## La4Sb2AsP (space group P2/m)
r²SCAN+rVV10 results
real part of the relative permittivity at 633 nm: 7.3
Im(ε) at 633 nm: 8.2